* Ag1 S1 Sc1 Se1 (space group R3m): r2SCAN meta-GGA highest linear electro-optical (Pockels) coefficient 2.57 pm/V, maximum n³r 58.6 pm/V, maximum n³r/ε with ε along the applied field 2.99 pm/V